DFT results

Q: What does HSE06 + SOC give for p-type transport in tetragonal Ba(PF6)2 (barium hexafluorophosphate) in P-4m2 (remark: The holes are so heavy that they may hop rather than move in bands, which the calculation assumes)?
A: The maximum PF/τ at 300 K is 9.6 ×10¹⁰ W/(m K² s), the maximum PF/τ at 600 K is 7.4 ×10¹⁰ W/(m K² s) and the maximum PF/τ at 900 K is 5.7 ×10¹⁰ W/(m K² s).

Task: estimate the r2SCAN+rVV10 result for trigonal ordered Hf0.5Zr0.5STe in P3m1.
Answer: density 5.999 g/cm^3, mean nearest-neighbour distance 2.668 Å, unit cell dimension a 3.819 Å, lattice parameter c 12.91 Å and average distance from the Zr site to its 6 nearest neighbors 2.735 Å

Task: estimate the r2SCAN+SOC result for tetragonal NbRh2Hg in I4/mmm.
Answer: formation energy from the elements -0.34 eV per atom

Q: What does r²SCAN give for orthorhombic WRh5Pt6 in Immm?
A: The real part of the dielectric function at 633 nm is -22 and the imaginary relative permittivity (2nk) at 633 nm is 36.

Q: What does r²SCAN give for monoclinic MgPt2Sn2 in C2/m?
A: The formation energy from the elements is -0.45 eV per atom.

Q: What does r2SCAN with HSE06 band edges give for a Zr atom occupying an Y lattice site in cubic SrY2O4 (strontium yttrate) in Fd-3m (remark: further charges may be stable)?
A: The number of unpaired electrons in the +1 charge state is 0.00 and the number of unpaired electrons in the 0 charge state is 1.

Q: What does r²SCAN give for tetragonal La2Rh3IrGa4 in P-4m2?
A: The K0 is 129 GPa.

Task: estimate the r²SCAN result for cubic Th2U2N7 in Fd-3m.
Answer: real part of the dielectric function at 633 nm 10 and imaginary relative permittivity (2nk) at 633 nm 1.6

Task: estimate the HSE06 result for trigonal SrCaVF6 in P-31c.
Answer: calculated bandgap 3.41 eV

Task: estimate the r²SCAN result for a (11-20) slab of rhombohedral CdMo6S8 in R-3 (S termination above S).
Answer: scalar surface stress ½ Tr f (positive if tensile) 0.4 N/m

Q: What does GFN1-xTB (tight binding) give for orthorhombic InB4P5 in Imm2 (remark: doubtful: it relaxed to a cell whose proportions differ from the given one's by over 8%)?
A: The lowest zone-centre optic mode frequency (negative when imaginary) is -119.3 1/cm.

Q: What does r²SCAN give for monoclinic Na2BeB2O5 in C2/c?
A: The position of the strongest infrared absorption band is 1187 1/cm, the integrated molar absorption coefficient of the strongest IR band is 1879 km/mol, the total intensity of the IR-active modes is 6696 km/mol and the highest polar LO phonon frequency is 1517 1/cm.

Q: What does r²SCAN give for CuAuZnAl in F-43m?
A: The average Bader volume of Cu is 14.2 Å3, the average Bader volume of Au is 24.0 Å3, the average Bader volume of Zn is 11.7 Å3 and the average Bader volume of Al is 7.4 Å3.

Q: What does r²SCAN give for rhombohedral Ba3Mo2O6N2 in R-3m?
A: The electric field gradient Vzz at Mo is -2.58 ×10²¹ V/m², the asymmetry parameter of the electric field gradient at Mo is 0.00, the Mo NQCC (absolute value) is 1.37 MHz, the highest Mo NQR frequency is 0.412 MHz, the electric field gradient Vzz at O is -4.21 ×10²¹ V/m² and the asymmetry parameter of the electric field gradient at O is 0.00.

Q: What does r²SCAN give for L21 Pd2ZrIn?
A: The shear modulus is 36 GPa and the tensile modulus is 99 GPa.

Task: estimate the r2SCAN+rVV10 result for triclinic K2AgSnCl8 in P-1.
Answer: mean net atomic charge of K from Bader analysis 0.87 e, mean net atomic charge of Ag from Bader analysis 0.86 e, mean net atomic charge of Sn from Bader analysis 2.13 e and mean net atomic charge of Cl from Bader analysis -0.59 e

Q: What does r²SCAN give for Y4IrSeS2 in P2/m?
A: The electric field gradient Vzz at Se is 3.22 ×10²¹ V/m² and the asymmetry parameter of the electric field gradient at Se is 0.78.

Q: What does r²SCAN give for tetragonal CrFe2Ir9 in P4/mmm?
A: The ρλ along the worst axis is 18.4 ×10⁻¹⁶ Ω m².

Task: estimate the r²SCAN result for zircon-type terbium orthoarsenate.
Answer: terbium phonon band centre 145 1/cm, arsenic phonon band centre 342 1/cm and oxygen phonon band centre 462 1/cm

Task: estimate the HSE06 result for monoclinic Mg2Cd4S4TeSe in Cm.
Answer: density 4.320 g/cm^3, mean nearest-neighbour distance 2.560 Å, unit cell dimension a 22.03 Å, b-axis lattice constant 4.219 Å, lattice parameter c 7.300 Å and angle β between the conventional lattice vectors a and c 109.3 degrees

Task: estimate the r²SCAN result for Zr23S32 in P1.
Answer: formation energy from the elements -1.81 eV per atom

Task: estimate the r²SCAN result for rhombohedral Pb7S5Se2 in R-3m (at 4 GPa).
Answer: atomic volume 25.8 Å³ per atom

Q: What does r²SCAN give for rhombohedral Mn3Sb2 in R-3m?
A: The ρλ along the worst axis is 52.4 ×10⁻¹⁶ Ω m².

Task: estimate the r2SCAN+rVV10 result for monoclinic CsAsP2Se7 in C2.
Answer: atomic volume 29.1 Å³ per atom